First-principles data

With MACE-MPA-0 (machine-learned potential), we obtain for InAu2Bi (Pm, #6) (remark: doubtful: it relaxed to a cell whose proportions differ from the given one's by over 8%) a conventional cell volume (4 atoms) of 94.53 Å³ and a volume per atom of 23.63 Å³.
With PET-MAD-S 1.6 (machine-learned potential), we obtain for MgLaPd2 (R-3m, #166) a conventional cell volume (hexagonal axes, 12 atoms) of 259.2 Å³.
With LDA, we obtain for Co2NiTe6 (P-31m) a conventional cell volume of 190.2 Å³ and a number of atoms in the cell of 9.
With PET-OMat-S (machine-learned potential), we obtain for IrPtGe (F-43m, #216) a conventional cell volume of 197.3 Å³ and a number of formula units Z of 4.
With PBEsol, we obtain for ZrMoO5 (Pm, #6) a conventional cell volume of 94.75 Å³, a number of atoms in the cell of 7 and a volume per atom of 13.54 Å³.
Calculations on Ta8Si (I4/mmm, #139) with PBEsol yield a conventional cell volume (18 atoms) of 309.2 Å³ and a volume per atom of 17.18 Å³.
With PET-OMat-S (machine-learned potential), we obtain for CrNi7 (P4/mmm, #123) a conventional cell volume (8 atoms) of 86.71 Å³.
With r²SCAN, we obtain for Rh2PdSi3 (Pnma, #62) a conventional cell volume (24 atoms) of 338.2 Å³.
With PET-OMat-S (machine-learned potential), we obtain for CoCu5Sn6 (P-3m1, #164) a conventional cell volume (12 atoms) of 227.1 Å³.
Calculations on WAu5 (Cmmm, #65) with PBEsol yield a conventional cell volume of 201.6 Å³ and a number of formula units Z of 2.
Calculations on TaMnIrAl (F-43m, #216) with RPBE yield a conventional cell volume (Z = 4) of 232.0 Å³.
With PET-MAD-S 1.6 (machine-learned potential), we obtain for Cs2PdHgBr6 (I4/mmm, #139) a conventional cell volume (20 atoms) of 692.8 Å³.
With r²SCAN, we obtain for Rb6Bi2SC4O16 (Fd-3, #203) a conventional cell volume of 4141 Å³, a number of formula units Z of 8 and a volume per atom of 17.85 Å³.
With SCAN, we obtain for Ruddlesden–Popper Sr3Ti2O7 a conventional cell volume of 307.4 Å³ and a number of formula units Z of 2.
With r²SCAN, we obtain for MgAg2Sn (P4/mmm, #123) a conventional cell volume (Z = 1) of 77.69 Å³.
Calculations on Cs2KRbS2 (P-4m2) with PBEsol+D3(BJ) yield a conventional cell volume of 224.2 Å³ and a number of formula units Z of 1.
With MACE-MPA-0 (machine-learned potential), we obtain for MgZnH4Se2O10 (P-1) a conventional cell volume (18 atoms) of 204.3 Å³.
With r2SCANh, we obtain for Li2Ta2OSeF8 (P4/n, #85) a conventional cell volume (28 atoms) of 443.8 Å³.
With r²SCAN, we obtain for Si7C7H9 (Cm, #8) a conventional cell volume (Z = 4) of 1020 Å³ and a volume per atom of 11.09 Å³.
Calculations on NaEuAu3P2 (R-3m, #166) with r²SCAN yield a conventional cell volume (hexagonal axes, Z = 3) of 514.5 Å³.
Calculations on Co2P (I4/mmm, #139) with HSE06 yield a conventional cell volume (6 atoms) of 65.12 Å³.
Calculations on zinc blende HgSe (F-43m, #216) with r²SCAN (remark: doubtful) yield a conventional cell volume (Z = 4) of 237.5 Å³.
With PBEsol, we obtain for Zr2AuAl3 (R-3m) a conventional cell volume (hexagonal axes, Z = 3) of 312.7 Å³.
With r²SCAN, we obtain for Zr3TiAs4 (P3m1, #156) a conventional cell volume of 157.4 Å³ and a number of formula units Z of 1.